Calculated properties

| Crystal | Space group | Functional | Result |
|---|---|---|---|
| trigonal La3Co2ScO9 | P-3m1 | r2SCAN+U | electron DOS effective mass 6.3 m0; electron effective density of states (Nc) at 300 K 4e+20 cm^-3; energy difference between the first and second conduction bands 0.00 eV; hole eff. mass 4.3 m0; effective hole mass for density of states calculations 13 m0; valence-band effective DOS at 300 K 1.2e+21 cm^-3 |
| triclinic CrPS4 | P-1 | r2SCAN+rVV10 | electron DOS effective mass 3.3 m0; electron effective density of states (Nc) at 300 K 1.5e+20 cm^-3; CB1–CB2 separation within the CBM spin channel 0.29 eV; hole eff. mass 2.2 m0; effective hole mass for density of states calculations 4.6 m0; valence-band effective DOS at 300 K 2.5e+20 cm^-3 |
| AgVO3 | Cmcm | DFT (r2SCAN) | electron DOS effective mass 1.6 m0; electron effective density of states (Nc) at 300 K 5.1e+19 cm^-3; energy difference between the first and second conduction bands 0.58 eV; hole eff. mass 1.9 m0; effective hole mass for density of states calculations 4.4 m0; valence-band effective DOS at 300 K 2.3e+20 cm^-3 |
| rhombohedral GdAlH6 | R-3m | DFT (r2SCAN) | electron DOS effective mass 0.50 m0; electron effective density of states (Nc) at 300 K 8.9e+18 cm^-3; CB1–CB2 separation within the CBM spin channel 0.35 eV; hole eff. mass 0.85 m0; effective hole mass for density of states calculations 5.3 m0; valence-band effective DOS at 300 K 3.1e+20 cm^-3 |
| orthorhombic Bi3FeO6 | Cmc21 | r2SCAN+U | electron DOS effective mass 1.6 m0; electron effective density of states (Nc) at 300 K 5.3e+19 cm^-3; CB1–CB2 separation within the CBM spin channel 0.34 eV; hole eff. mass 1.9 m0; effective hole mass for density of states calculations 1.8 m0; valence-band effective DOS at 300 K 6e+19 cm^-3 |
| RbK(N3)2 | I422 | DFT (r2SCAN) | electron DOS effective mass 1.3 m0; electron effective density of states (Nc) at 300 K 3.7e+19 cm^-3; energy difference between the first and second conduction bands 0.14 eV; hole eff. mass 2.2 m0; effective hole mass for density of states calculations 2.8 m0; valence-band effective DOS at 300 K 1.2e+20 cm^-3 |
| monoclinic Sr5Mn2N6 | C2/c | DFT (r2SCAN) | electron DOS effective mass 0.89 m0; electron effective density of states (Nc) at 300 K 2.1e+19 cm^-3; CB1–CB2 separation within the CBM spin channel 0.32 eV; hole eff. mass 13 m0; effective hole mass for density of states calculations 12 m0; valence-band effective DOS at 300 K 1.1e+21 cm^-3 |
| tetragonal PdCrGeO6 | P42nm | DFT (r2SCAN) | electron DOS effective mass 16 m0; electron effective density of states (Nc) at 300 K 1.6e+21 cm^-3; CB1–CB2 separation within the CBM spin channel 0.00 eV; hole eff. mass 11 m0; effective hole mass for density of states calculations 18 m0; valence-band effective DOS at 300 K 1.9e+21 cm^-3 |
| SnSbBS4 | P21 | r2SCAN+rVV10 | electron DOS effective mass 0.99 m0; electron effective density of states (Nc) at 300 K 2.5e+19 cm^-3; energy difference between the first and second conduction bands 0.46 eV; hole eff. mass 1.6 m0; effective hole mass for density of states calculations 2.6 m0; valence-band effective DOS at 300 K 1.1e+20 cm^-3 |
| tetragonal BaC2 | I4/mmm | DFT (r2SCAN) | electron DOS effective mass 0.93 m0; electron effective density of states (Nc) at 300 K 2.2e+19 cm^-3; energy difference between the first and second conduction bands 3.76 eV; hole eff. mass 1.5 m0; effective hole mass for density of states calculations 20 m0; valence-band effective DOS at 300 K 2.3e+21 cm^-3 |
| monoclinic C5H11MnNO6 | Cc | r2SCAN+U+rVV10 | electron DOS effective mass 9.4 m0; electron effective density of states (Nc) at 300 K 7.2e+20 cm^-3; CB1–CB2 separation within the CBM spin channel 0.02 eV; hole eff. mass 30 m0; effective hole mass for density of states calculations 20 m0; valence-band effective DOS at 300 K 2.2e+21 cm^-3 |
| hexagonal KZnAs | P63/mmc | r2SCAN+rVV10 | electron DOS effective mass 0.12 m0; electron effective density of states (Nc) at 300 K 9.9e+17 cm^-3; energy difference between the first and second conduction bands 0.47 eV; hole eff. mass 0.40 m0; effective hole mass for density of states calculations 1.1 m0; valence-band effective DOS at 300 K 2.8e+19 cm^-3 |
| monoclinic C5H11ClN4O | P21 | r2SCAN+rVV10 | electron DOS effective mass 7.7 m0; electron effective density of states (Nc) at 300 K 5.4e+20 cm^-3; energy difference between the first and second conduction bands 0.00 eV; hole eff. mass 13 m0; effective hole mass for density of states calculations 8.2 m0; valence-band effective DOS at 300 K 5.9e+20 cm^-3 |
| CsYP2Se4S3 | C2 | r2SCAN+rVV10 | electron DOS effective mass 1.2 m0; electron effective density of states (Nc) at 300 K 3.3e+19 cm^-3; energy difference between the first and second conduction bands 0.63 eV; hole eff. mass 1.9 m0; effective hole mass for density of states calculations 3.0 m0; valence-band effective DOS at 300 K 1.3e+20 cm^-3 |
| rhombohedral La2MgNiO6 | R-3 | r2SCAN+U | electron DOS effective mass 2.8 m0; electron effective density of states (Nc) at 300 K 1.2e+20 cm^-3; energy difference between the first and second conduction bands 0.69 eV; hole eff. mass 2.7 m0; effective hole mass for density of states calculations 2.9 m0; valence-band effective DOS at 300 K 1.2e+20 cm^-3 |
| hexagonal SrAl12O19 | P63/mmc | DFT (r2SCAN) | electron DOS effective mass 0.45 m0; electron effective density of states (Nc) at 300 K 7.7e+18 cm^-3; energy difference between the first and second conduction bands 0.07 eV; hole eff. mass 1.8 m0; effective hole mass for density of states calculations 2.6 m0; valence-band effective DOS at 300 K 1.1e+20 cm^-3 |
| triclinic C10H16O4S2 | P-1 | r2SCAN+rVV10 | electron DOS effective mass 4.1 m0; electron effective density of states (Nc) at 300 K 2.1e+20 cm^-3; energy difference between the first and second conduction bands 0.05 eV; hole eff. mass 3.8 m0; effective hole mass for density of states calculations 4.6 m0; valence-band effective DOS at 300 K 2.5e+20 cm^-3 |
| monoclinic FrK5I6 | C2/m | r2SCAN+rVV10 | electron DOS effective mass 0.34 m0; electron effective density of states (Nc) at 300 K 4.9e+18 cm^-3; energy difference between the first and second conduction bands 1.34 eV; hole eff. mass 2.7 m0; effective hole mass for density of states calculations 3.0 m0; valence-band effective DOS at 300 K 1.3e+20 cm^-3 |
| tetragonal Ca12Al14O33 | I-4 | DFT (r2SCAN) | electron DOS effective mass 0.54 m0; electron effective density of states (Nc) at 300 K 9.9e+18 cm^-3; energy difference between the first and second conduction bands 1.24 eV; effective hole mass for density of states calculations 26 m0; valence-band effective DOS at 300 K 3.3e+21 cm^-3; valence-band separation Ev1 − Ev2 0.00 eV |
| RbCrW2O8 | P-3m1 | r2SCAN+U | electron DOS effective mass 4.6 m0; electron effective density of states (Nc) at 300 K 2.5e+20 cm^-3; CB1–CB2 separation within the CBM spin channel 0.00 eV; hole eff. mass 5.1 m0; effective hole mass for density of states calculations 10 m0; valence-band effective DOS at 300 K 7.9e+20 cm^-3 |
| tetragonal CaMg6NiO8 | P4/mmm | r2SCAN+U | electron DOS effective mass 4.7 m0; electron effective density of states (Nc) at 300 K 2.6e+20 cm^-3; CB1–CB2 separation within the CBM spin channel 0.33 eV; hole eff. mass 1.8 m0; effective hole mass for density of states calculations 3.1 m0; valence-band effective DOS at 300 K 1.4e+20 cm^-3 |
| orthorhombic CsLiAgCl3 | Cmcm | r2SCAN+rVV10 | electron DOS effective mass 0.43 m0; electron effective density of states (Nc) at 300 K 7.2e+18 cm^-3; energy difference between the first and second conduction bands 1.06 eV; hole eff. mass 1.4 m0; effective hole mass for density of states calculations 4.8 m0; valence-band effective DOS at 300 K 2.7e+20 cm^-3 |
| rhombohedral NaLiMn2F6 | R3 | r2SCAN+U | electron DOS effective mass 0.39 m0; electron effective density of states (Nc) at 300 K 6.1e+18 cm^-3; CB1–CB2 separation within the CBM spin channel 1.60 eV; energy separation to the opposite-spin conduction band minimum 0.05 eV; effective hole mass for density of states calculations 25 m0; valence-band effective DOS at 300 K 3.2e+21 cm^-3 |
| monoclinic Ca11Fe2N10 | Cm | DFT (r2SCAN) | electron DOS effective mass 2.5 m0; electron effective density of states (Nc) at 300 K 1e+20 cm^-3; CB1–CB2 separation within the CBM spin channel 0.17 eV; energy separation to the opposite-spin conduction band minimum 0.04 eV; hole eff. mass 2.8 m0; effective hole mass for density of states calculations 2.1 m0 |
| tetragonal AuIn5Te8 | P-42m | r2SCAN+rVV10 | electron DOS effective mass 0.10 m0; electron effective density of states (Nc) at 300 K 8.5e+17 cm^-3; energy difference between the first and second conduction bands 0.24 eV; hole eff. mass 0.71 m0; effective hole mass for density of states calculations 2.9 m0; valence-band effective DOS at 300 K 1.2e+20 cm^-3 |
| BaCa3S4 | P4/mmm | r2SCAN+rVV10 | electron DOS effective mass 0.64 m0; electron effective density of states (Nc) at 300 K 1.3e+19 cm^-3; energy difference between the first and second conduction bands 0.00 eV; hole eff. mass 0.78 m0; effective hole mass for density of states calculations 3.1 m0; valence-band effective DOS at 300 K 1.4e+20 cm^-3 |
| monoclinic NaSbS2 | C2/c | DFT (r2SCAN) | electron DOS effective mass 1.9 m0; electron effective density of states (Nc) at 300 K 6.6e+19 cm^-3; energy difference between the first and second conduction bands 0.00 eV; hole eff. mass 0.41 m0; effective hole mass for density of states calculations 0.43 m0; valence-band effective DOS at 300 K 7.1e+18 cm^-3 |
| orthorhombic RbAg2CuSe2 | Pnnm | r2SCAN+rVV10 | electron DOS effective mass 3.1 m0; electron effective density of states (Nc) at 300 K 1.4e+20 cm^-3; energy difference between the first and second conduction bands 0.00 eV; hole eff. mass 0.71 m0; effective hole mass for density of states calculations 1.3 m0; valence-band effective DOS at 300 K 3.8e+19 cm^-3 |
| Cs2NaEuBr6 | Fm-3m | r2SCAN+rVV10 | electron DOS effective mass 6.7 m0; electron effective density of states (Nc) at 300 K 4.4e+20 cm^-3; CB1–CB2 separation within the CBM spin channel 4.15 eV; hole eff. mass 2.8 m0; effective hole mass for density of states calculations 7.6 m0; valence-band effective DOS at 300 K 5.3e+20 cm^-3 |
| tetragonal Fr2AgCl5 | I4mm | r2SCAN+rVV10 | electron DOS effective mass 9.3 m0; electron effective density of states (Nc) at 300 K 7.1e+20 cm^-3; energy difference between the first and second conduction bands 4.14 eV; hole eff. mass 2.2 m0; effective hole mass for density of states calculations 2.6 m0; valence-band effective DOS at 300 K 1.1e+20 cm^-3 |
| monoclinic Ba5B4O10F2 | C2/c | DFT (r2SCAN) | electron DOS effective mass 1.0 m0; electron effective density of states (Nc) at 300 K 2.7e+19 cm^-3; energy difference between the first and second conduction bands 0.23 eV; hole eff. mass 6.8 m0; effective hole mass for density of states calculations 5.8 m0; valence-band effective DOS at 300 K 3.5e+20 cm^-3 |
| Na5NiO2(CO3) | Pmm2 | r2SCAN+U | electron DOS effective mass 0.80 m0; electron effective density of states (Nc) at 300 K 1.8e+19 cm^-3; CB1–CB2 separation within the CBM spin channel 0.68 eV; effective hole mass for density of states calculations 19 m0; valence-band effective DOS at 300 K 2e+21 cm^-3; splitting between the top valence band and the next same-spin band 0.46 eV |